DFT results

Co3Al2Si3 (space group P-1, No. 2) by r²SCAN → number of 3d electrons per cobalt atom in filled states 8.1, occupied Co 3d band centre relative to E_F -2.68 eV, number of 3p electrons per aluminum atom in filled states 2.2, occupied Al 3p band centre relative to E_F -5.41 eV, number of 3p electrons per silicon atom in filled states 2.9, occupied Si 3p band centre relative to E_F -5.28 eV
ZnPdF6 (space group R-3, No. 148), Cl_F center by r2SCAN with HSE06 band edges → trap level E_t − E_v (+/0) 1.25 eV, trap depth E_c − E_t (+/0) 2.62 eV
RhCu (space group P4/nmm) by r²SCAN → D(E_F) 0.88 per eV per atom
Fe2Sn (space group P-3m1), no spin by RPA@PBEsol (remark: doubtful: it includes the strain energy of another functional's geometry) → relative energy vs. the run started from ferromagnetic order 336.9 meV per Fe atom
Cs2AgNbSe4 (space group Fddd, No. 70) by r²SCAN → κ_lat along the a axis at 300 K from the phonon Boltzmann equation in r2SCAN 0.55 W/mK, lattice thermal conductivity along the b axis at 300 K (BTE, r2SCAN) 0.25 W/mK, r2SCAN BTE lattice thermal conductivity along c at 300 K 0.23 W/mK, phonon mean free path at which the normalized cumulative κ_L reaches 0.5 (BTE with r2SCAN, T = 300 K) 4.9 nm, average lattice thermal conductivity κ_L at 300 K without isotope scattering (Boltzmann transport equation, r2SCAN) 0.34 W/mK, four-phonon contribution to the total scattering rate of heat-carrying phonons at 300 K (BTE, r2SCAN) 23.6 %
amorphous Zr0.81Ba0.19O1.81 by r2SCAN+rVV10 (remark: a learned potential made the glass) → minimum thermal conductivity at 300 K (Cahill-Pohl model) 0.92 W/mK, Cahill-Pohl minimum thermal conductivity at high temperature 1.0 W/mK, longitudinal sound velocity 5.36 km/s, S-wave velocity 2.76 km/s
MnGa2AlS6 (space group C2/c), at 300 K by r²SCAN → phonon frequency at 50% of cumulative κ_lat (grain size 100 nm) 56 cm⁻¹, phonon frequency at 90% of cumulative κ_lat (grain size 100 nm) 141 cm⁻¹
KNaPrNbO5 (space group P4/nmm, No. 129), at 300 K by r²SCAN → median MFP of heat-carrying phonons 28 nm, median group velocity of heat-carrying phonons 2.6 km/s, median phonon lifetime (heat-carrying modes) 8.4 ps
SrAgO2 (space group P4/mmm, No. 123) by r²SCAN → C33 141.2 GPa, C44 27.14 GPa, Poisson's ratio (Hill) 0.285, longitudinal wave speed c_L in a polycrystal 5.258 km/s, shear sound speed (polycrystalline) 2.882 km/s, θ_D^el 389.5 K
Hf2CrN3 (space group Immm), +0.75% biaxial strain in the (001) plane by HSE06 → calculated energy band gap 0.00 eV
TiMn (space group Pm-3m, No. 221) by PBEsol+DMFT at 600 K with a fixed double counting, paramagnetic → gap in the paramagnetic DMFT spectral function 0.0 eV, DMFT mass renormalization 1.55, DMFT Sommerfeld coefficient per mole of formula units 10.9 mJ/(mol K²), largest unscreened (instantaneous) local moment along one axis within DMFT 2.06 μ_B, largest screened local moment along one axis from paramagnetic DMFT 0.65 μ_B
amorphous Si0.23Se0.77 by r2SCAN+rVV10 (remark: a learned potential made the glass) → ρ 3.573 g/cm3, Young modulus 11.114 GPa, average number of nearest neighbors per atom 2.463, average bond length 2.306 angstrom, ΔE_form -0.253 eV atom⁻¹
Sc4Ru2PdZn (space group R-3m, No. 166) by r²SCAN → d_NN(Sc–Ru) 2.79 angstrom, d_NN(Sc–Pd) 2.80 angstrom, d_NN(Sc–Zn) 2.81 angstrom
Cu3Pt2O5 (space group P42/m, No. 84), temperature: 300, grain: 50 by Boltzmann equation in PET-OMat, on a structure that the potential relaxed and DFT didn't → isotropic average of the lattice thermal conductivity κ_l at 300 K from MLP-based BTE calculations 17.38 W/mK, κ_L along the highest-κ_L direction (BTE, MLIP, 300 K) 23.02 W/mK, lowest directional lattice thermal conductivity at 300 K from the Boltzmann transport equation with a machine-learning interatomic potential 14.56 W/mK, anisotropy factor κ_lat(max)/κ_lat(min) at T = 300 K from the BTE with MLIP force constants 1.58, mean phonon thermal conductivity κ_ph at 300 K for isotopically pure material (Boltzmann transport, machine-learned force field) 17.60 W/mK, MLIP-predicted mean relative line width of the phonon modes at 300 K from the Peierls-Boltzmann equation 1.08 %
Cd2Pb3S3Se2 (space group R-3m, No. 166) by LDA (VWN)+SOC (remark: doubtful) → conduction-band effective mass 0.15 m0
α-SnO (space group P4/nmm, No. 129), H_i-K_Sn pair by HSE06 → pairing energy for (K_Sn–H_i)^{×} formed from K_Sn′ + H_i^{•} (energy released on pairing) 0.58 eV
Ta4TiNbFe2 (space group P4/mmm) by HSE06 → calculated energy band gap 0.00 eV
Ag4Au3Ga2 (space group C2/m) by r²SCAN → number of 4p electrons per gallium atom in filled states 2.5, occupied Ga 4p band centre relative to E_F -3.93 eV
KAu(IO3)4 (space group C2, No. 5), K_Au center, in equilibrium with the phases into which the crystal would decompose by r2SCAN with HSE06 band edges → formation energy for E_F in the middle of the band gap 2.52 eV
Sr2HoNbO6 (space group P21/c, No. 14), at 600 K by r²SCAN → median MFP of heat-carrying phonons 9.7 nm, median group velocity of heat-carrying phonons 2.8 km/s, median phonon lifetime (heat-carrying modes) 3.0 ps
TiSn2S6 (space group P-31m) by rVV10 → ΔH_f -0.74 eV atom⁻¹
Ba3(AsO4)2 (space group R-3m) by HSE06 → calculated smallest valence-to-conduction band separation at the same k-point 6.54 eV, mass density 5.55 g/cm3, energy above the convex hull of competing phases -152 meV per atom; vs expt.: density = 5.6 g/cm³ (trigonal)
MoF5 (space group C2/c, No. 15) by r2SCAN+U+rVV10 → width of the fully spin-polarized energy window below the VBM 2.53 eV, conduction band edge splitting ΔE_c between spin channels 0.53 eV
W8NbMo (space group P-1, No. 2), -4.5% biaxial strain in the (001) plane, other dimensions held by r²SCAN (remark: without LO-TO splitting) → maximum zone-center phonon frequency (no LO-TO splitting) 311 cm⁻¹